- NaFeS2 (space group I-42d): r2SCAN meta-GGA volume of the conventional unit cell 365.8 Å³, number of atoms in the cell 16
- In₂Ni₅Co (space group No. 139): GGA-PBEsol volume of the unit cell (16 atoms) 200.2 Å³
- Mn3Pd3Au2 (space group Pmmm): r2SCAN meta-GGA unit cell volume 123.9 Å³, number of atoms in the cell 8
- rock salt SrO: HISS+SOC unit cell volume 135.5 Å³, number of atoms in the cell 8